Compound, Space group, Theory, Result
In₂Au₂Lu, "I4/mmm, No. 139", GGA-PBEsol, volume of the unit cell (Z = 2) 218.1 Å³
Ti₂SnPb₃O₉, "Cmmm, No. 65", MACE-MPA-0 (machine-learned potential), unit cell volume 391.2 Å³; number of atoms in the cell 30; volume per atom 13.04 Å³
RuLa₅Te₄, "I4/m, No. 87", r²SCAN, conventional cell volume 671.1 Å³; number of formula units Z 2
C7H8O2Te, P-1, rVV10, unit cell volume (36 atoms) 380.6 Å³
TiTaSiGe, "Pmm2, No. 25", r²SCAN, volume of the conventional unit cell 63.05 Å³; number of formula units Z 1
ThZnAsN, R-3m, r²SCAN, unit cell volume (hexagonal axes) 459.8 Å³; number of formula units Z 6
PdNi₃Si₄, "P2₁/m, No. 11", r²SCAN, cell volume (16 atoms) 202.4 Å³
AlY₃N₄, "R3̄m, No. 166", GGA-PBEsol, "unit cell volume (hexagonal axes, Z = 3) 307.5 Å³"
VNaTe₃, "C222₁, No. 20", GGA-PBEsol, conventional cell volume 553.3 Å³; number of atoms in the cell 20
CuLi₄KO₂Se, "P4/mmm, No. 123", HSE, unit cell volume (9 atoms) 149.2 Å³
Zr3Mo3Si2, R32, GGA-PBEsol, "unit cell volume (hexagonal axes, 24 atoms) 398.6 Å³"
Fe₅Ge, "P3̄m1, No. 164", r²SCAN, unit cell volume 71.70 Å³; number of formula units Z 1; volume per atom 11.95 Å³
RhUPO, "P4/nmm, No. 129", r²SCAN, volume of the unit cell (8 atoms) 123.3 Å³
PbFBr, P4/nmm, r2SCAN+rVV10, unit cell volume 131.4 Å³; number of formula units Z 2
CaY2Te4, Fd-3m, r2SCAN+rVV10, volume of the unit cell (Z = 8) 2121 Å³; volume per atom 37.87 Å³
Sb₄O₅S₅, "P1̄, No. 2", MACE-MPA-0 (machine-learned potential), conventional cell volume 319.4 Å³; number of atoms in the cell 14; volume per atom 22.82 Å³
Z phase (CrTaN), -, HSE12s, volume of the conventional unit cell 64.90 Å³; number of atoms in the cell 6
In4GaN5, I-4, r²SCAN, cell volume V 293.1 Å³; number of formula units Z 2
PbGeCS, "R3m, No. 160", rev-vdW-DF2, unit cell volume (hexagonal axes) 227.5 Å³; number of formula units Z 3
HgCdSBr, Cmmm, vdW-DF2, unit cell volume 1013 Å³; number of formula units Z 8; volume per atom 31.65 Å³
NiPd₂RuGe₂, "P4̄m2, No. 115", LAK, unit-cell volume (Z = 1) 91.81 Å³
Sr3IrO6, P21/c, r2SCAN+rVV10, unit cell volume (20 atoms) 290.4 Å³
iron diantimonide, "Pnnm, No. 58", PET-OMat-S (machine-learned potential), unit cell volume (Z = 2) 122.6 Å³; volume per atom 20.44 Å³
PbLi₂GeS₄, "I4̄2m, No. 121", r²SCAN, unit-cell volume 334.9 Å³; number of formula units Z 2